First-principles data

Ti2IrPdGa2 in No. 187; DFT (r2SCAN); Bader volume averaged over Ti sites 10.4 Å³; Bader volume averaged over Ir sites 22.3 Å³; Bader volume averaged over Pd sites 19.5 Å³; Bader volume averaged over Ga sites 13.6 Å³
Sr2VO(AsO4)2 in No. 9; r²SCAN+U; magnetization M 0.07 μB per atom
ScPd2Cu in P4/mmm; DFT (r2SCAN); imaginary dielectric function ε2 (interband only) at 3 eV 16; imaginary dielectric function ε2 (interband only) at 5 eV 7.8
Sc4In2O9 in P-3c1, In vacancy; r²SCAN with HSE06 band edges; emission FWHM at room temperature for electron capture in charge state -2 0.72 eV
Ga3PAs2 in No. 119, biaxially strained by -1.2% in the (001) plane; DFT (r2SCAN); mean atomic volume 21.6 Å3/atom
CuMnFeS4 in No. 91; DFT (r2SCAN); K/G 2.21; vl 5.75 km/s; transverse acoustic velocity 3.06 km/s; mean acoustic wave velocity 3.41 km/s; ΘD 395 K; minimum lattice thermal conductivity κ_min 1.0 W/m-K
Zr2Ge in No. 140; DFT (r2SCAN); ρ_calc 7.05 g/cm3; energy relative to the most stable decomposition products -25 meV atom⁻¹; atomisation energy per atom 5.89 eV/atom; total DOS at the Fermi energy 0.45 per eV per atom
NbAgGe2 in P4/nmm; PBEsol+DMFT; largest paramagnetic-state d-shell local moment at long times 0.077 μ_B; largest instantaneous d-electron local moment 1.726 μ_B; m*/m_band 1.076
SrBiO3 in C2/m; DFT (r2SCAN); Frohlich constant for electrons 1.47; polaron binding energy for electrons 57 meV; polaron effective mass m*p (electron) 0.45 m_0; Fröhlich coupling constant α for holes 2.37; binding energy E_pol of a hole polaron 95 meV; hole-polaron mass m_pol 1.5 m_0
NH4AsO2(10-1) surface in No. 14, HAs termination above HO2, from the bulk band edges; hybrid DFT (HSE06); valence band maximum below the vacuum level 5.74 eV
CdVBr4 in No. 12; hybrid DFT (HSE06); calculated min. direct gap 3.21 eV
Ba2MgWN4 in Pmmn; DFT (r2SCAN) (remark: elastically unstable); elastic stiffness C11 189 GPa; elastic stiffness C12 36.3 GPa; elastic stiffness C13 50.7 GPa; elastic stiffness C22 141 GPa; elastic stiffness C23 61.4 GPa; elastic stiffness C33 170 GPa
CsMnSb in No. 129; r²SCAN+rVV10; mh* (ab plane) 0.56 m_0
RbAuO2 in Cmcm; r²SCAN shifted to the HSE06 gap; direct absorption onset at α = 1 μm⁻¹ 4.37 eV; calculated absorption onset relative to the band gap 1.09 eV; direct absorption onset at α = 10 μm⁻¹ 4.63 eV; α at 589 nm (direct transitions only) 0.00 per μm; photovoltaic efficiency limit of a 0.5 μm film from direct optical transitions 0.1 %
fcc Ni(100) covered by β-WP2(010); r²SCAN+rVV10; W_sep 3.40 J m-2; shortest nearest-neighbor distance across the interface 2.13 angstrom; work function difference (WP2 minus Ni) -0.00748 eV
V3GaN in No. 63; DFT (r2SCAN); shear modulus 95 GPa; tensile modulus 237 GPa